Simulation summary

Crystal  Symmetry  System  Theory  Cleaving energy [J/m^2]
trigonal SnO2 (stannic oxide)  P-3m1  free-standing 2D crystal, 2-layer stack  SevenNet-l3i5+D3(BJ) (machine-learned potential)  0.34
rhombohedral CdCl2 (cadmium(II) chloride)  R-3m  free-standing 2D crystal, 5-layer stack  PET-OMat-S+D3(BJ) (machine-learned potential)  0.20
rhombohedral GaAsP2Se6  R3  free-standing 2D crystal, 2-layer stack  rVV10  0.34
monoclinic Hf2ZrSe6  C2/m  free-standing 2D crystal, number of layers: 1  PET-MAD-S 1.6+D3(BJ) (machine-learned potential)  0.34
C  R-3m  sheet, 3 layers  rVV10  0.45
hexagonal MoSeTe  P63mc  free-standing 2D crystal, 2-layer stack  DFT (LDA)  0.28
monoclinic ordered W0.5Mo0.5STe  Cm  free-standing 2D crystal, number of layers: 1  PET-OMAD-S+D3(BJ) (machine-learned potential)  0.85
MoSSe  P-3m1  sheet, 2 layers  PBE+D3(BJ)  0.54